[DFT (PBEsol)] ordered MgTe0.75Se0.25 [Pmm2]: static dielectric constant ε0 = 7.9